Calculated properties

MoMn2Pt (P4/mmm)
functional: PET-OMat-S (machine-learned potential)
lowest zone-centre optic mode frequency (negative when imaginary): 110.2 cm^-1

CaYIr4 (F-43m)
functional: PET-OMat-S (machine-learned potential)
lowest zone-centre optic mode frequency (negative when imaginary): 57.48 cm^-1

ZrV5O3 (P31m), lattice fixed to that of ZrAg5O3
functional: r2SCAN
lowest zone-centre optic mode frequency (negative when imaginary): 85.92 cm^-1

LiHg2BSe4 (I-4), (001) in-plane biaxial strain of +1.5%
functional: PET-MAD-S 1.6 (machine-learned potential)
lowest zone-centre optic mode frequency (negative when imaginary): 33.37 cm^-1

ScRuZn2 (I4/mmm)
functional: PET-OMAD-S (machine-learned potential)
lowest zone-centre optic mode frequency (negative when imaginary): 147.4 cm^-1

ordered BaHf0.5Ti0.5RhP2 (C222)
functional: r2SCAN
lowest zone-centre optic mode frequency (negative when imaginary): 73.73 cm^-1

K2TaBiO6 (Fm-3m)
functional: MACE-MPA-0 (machine-learned potential)
lowest zone-centre optic mode frequency (negative when imaginary): 88.92 cm^-1

Ba2BeN2 (I4/mmm), uniaxial strain ∥ [100]: -0.75%
functional: PBEsol
lowest zone-centre optic mode frequency (negative when imaginary): 65.55 cm^-1

PbBi2ZrO6 (R3)
functional: r2SCAN
lowest zone-centre optic mode frequency (negative when imaginary): 71.38 cm^-1

rock-salt YN, uniaxial strain ∥ [001]: -3%
functional: r2SCAN
lowest zone-centre optic mode frequency (negative when imaginary): 138.1 cm^-1

NaBeAs (P-6m2)
functional: HSE06
lowest zone-centre optic mode frequency (negative when imaginary): 122.7 cm^-1

CrW2CN2 (C2), under 5 GPa pressure
functional: PBEsol
lowest zone-centre optic mode frequency (negative when imaginary): 215.3 cm^-1

InGa3N3As (Cm), (010) in-plane biaxial strain of +1%
functional: PBEsol
lowest zone-centre optic mode frequency (negative when imaginary): 70.41 cm^-1

SnSe2 (R-3m)
functional: rev-vdW-DF2
lowest zone-centre optic mode frequency (negative when imaginary): 96.98 cm^-1

RuAl2 (Fddd), -0.75% uniaxial strain along [010]
functional: LDA
lowest zone-centre optic mode frequency (negative when imaginary): 134.1 cm^-1

CaYPt2 (P4/mmm), uniaxial strain ∥ [001]: -1.5%
functional: r2SCAN
lowest zone-centre optic mode frequency (negative when imaginary): 72.45 cm^-1